formula	space group	functional	result
B1 La1 Ti3	Pm-3m	MACE-MPA-0 (machine-learned potential)	unit cell volume (Z = 1) 94.44 Å³
Al2 Cs3 F9	P6_3/mmc	r2SCAN	volume of the unit cell (28 atoms) 490.8 Å³; volume per atom 17.53 Å³